Computed values

With r²SCAN+rVV10, we obtain for CsLiThS3 (Cmcm) a CBM effective mass of 1.00 mₑ.
Calculations on LiHgSBr (Pmma) with r²SCAN+rVV10 yield a CBM effective mass of 0.41 mₑ.
Calculations on monoclinic Ca₂IrO₆Sr (#14) with r²SCAN yield a CBM effective mass of 6.60 mₑ.
Calculations on triclinic NaO₈PrSe₂ (#2) with r²SCAN yield a CBM effective mass of 0.61 mₑ.